First-principles data

formula	case	theory	cleavage energy [J/m²]
rhombohedral tungsten disulfide	2D sheet, 3-layer-thick film	PET-OMat-S+D3(BJ) (machine-learned potential)	0.54